crystal & space group & theory & n (E ∥ a, λ = 589 nm) & real part of the refractive index for E ∥ b at 589 nm & refractive index at 589 nm for light polarized along c \\
\hline
ZrNbO$_{4}$F & P222$_{1}$ & r2SCAN shifted to the HSE06 gap & 2.00 & 2.14 & 2.03 \\